Simulation summary

trigonal TiVGeC (No. 164) was studied in r²SCAN, where its NN V–C separation equals 2.04 Å, its NN Ti–C separation equals 2.11 Å and its NN V–Ge separation equals 2.62 Å.